{"compound": "ZrGe2S5Te", "space_group": "Cm", "method": "vdW-DF3-opt1", "conventional cell volume [Å³]": 407.4, "number of formula units Z": 2}
{"compound": "YFe2Ga2C", "space_group": "P4/mmm", "method": "rMS-RPBEl", "conventional cell volume (6 atoms) [Å³]": 81.39}
{"compound": "CoFeSi4", "space_group": "R-3m", "method": "r2SCAN meta-GGA", "conventional cell volume (hexagonal axes, Z = 3) [Å³]": 228.1, "volume per atom [Å³]": 12.67}
{"compound": "NdBa2SbO6", "space_group": "R-3", "method": "r2SCAN meta-GGA", "conventional cell volume (hexagonal axes, 30 atoms) [Å³]": 474.9}
{"compound": "ZnAgZrC2", "space_group": "I-4m2", "method": "DFT (PBEsol)", "conventional cell volume [Å³]": 184.0, "number of formula units Z": 2}
{"compound": "Co2NiSi6", "space_group": "P-3m1", "method": "DFT (PBEsol)", "conventional cell volume (Z = 1) [Å³]": 113.2, "volume per atom [Å³]": 12.58}
{"compound": "Al3In3N2As4", "space_group": "P3m1", "method": "DFT (PBEsol)", "conventional cell volume [Å³]": 250.4, "number of atoms in the cell": 12}
{"compound": "BiLaBa2O6", "space_group": "I4/m", "method": "r2SCAN meta-GGA", "conventional cell volume (Z = 2) [Å³]": 340.8, "volume per atom [Å³]": 17.04}
{"compound": "Fe3CoO6", "space_group": "Pna2_1", "method": "r2SCAN meta-GGA", "conventional cell volume [Å³]": 403.2, "number of atoms in the cell": 40, "volume per atom [Å³]": 10.08}
{"compound": "CuSb2", "space_group": "Pnnm", "method": "PET-OMAD-S (machine-learned potential)", "conventional cell volume [Å³]": 134.3, "number of atoms in the cell": 6}
{"compound": "PtGe2", "space_group": "Pnnm", "method": "DFT (PBE)", "conventional cell volume (6 atoms) [Å³]": 109.1, "volume per atom [Å³]": 18.19}
{"compound": "Ta2Mo2S7Se", "space_group": "P3m1", "method": "PBE+D3(BJ)", "conventional cell volume [Å³]": 220.4, "number of atoms in the cell": 12}